At the SevenNet-l3i5 (machine-learned potential) level, Bi2Sr4O [I4/mmm, no. 139] shows a unit-cell volume (14 atoms) of 453.9 Å³. At the GGA-PBEsol level, AuCo7 [Fm-3m, no. 225] shows a unit-cell volume (32 atoms) of 361.4 Å³. At the GGA-PBEsol level, chromium tetraboride (CrB4) [Pnnm, no. 58] shows a unit-cell volume (Z = 2) of 72.12 Å³. At the SevenNet-0 (machine-learned potential) level, PtSn3S7Te [R3m, no. 160] shows a unit-cell volume (hexagonal axes, 36 atoms) of 887.2 Å³. According to SevenNet-l3i5 (machine-learned potential), Ga3Al2PAs4 [R3m] has a unit-cell volume (hexagonal axes) of 691.6 Å³ and a number of formula units Z of 3. According to SevenNet-0 (machine-learned potential), Cr2AgK3O8 [P-3m1, no. 164] has a unit-cell volume (Z = 1) of 238.8 Å³. At the GGA-PBE level, indium nitride (InN) shows a unit-cell volume of 65.13 Å³, a number of formula units Z of 2 and a volume per atom of 16.28 Å³. According to GGA-PBE, FeNiB2 [Pmn21] has a unit-cell volume (8 atoms) of 63.25 Å³. According to r²SCAN, Mg8Sc3 [R-3m, no. 166] has a unit-cell volume (hexagonal axes, 33 atoms) of 747.1 Å³ and a volume per atom of 22.64 Å³. At the r2SCAN+rVV10 level, InCuBi2O6 [C2/m, no. 12] shows a unit-cell volume (Z = 2) of 275.8 Å³. According to HSE, NiTa [P4/nmm, no. 129] has a unit-cell volume (Z = 2) of 56.98 Å³. According to r²SCAN, CuCo3Nb2 [Ama2, no. 40] has a unit-cell volume of 317.4 Å³ and a number of formula units Z of 4. At the r²SCAN level, PbZrO4 [Pc] shows a unit-cell volume of 151.2 Å³ and a number of formula units Z of 2. According to r2SCAN+rVV10, Al2BaP2 [P63/mmc, no. 194] has a unit-cell volume (Z = 2) of 240.5 Å³. According to MACE-MPA-0 (machine-learned potential), CoNiHg2 [P4/mmm] has a unit-cell volume (4 atoms) of 63.40 Å³. At the r²SCAN level, calcium metatantalate (CaTa2O6) [R3, no. 146] shows a unit-cell volume (hexagonal axes, 27 atoms) of 354.0 Å³ and a volume per atom of 13.11 Å³.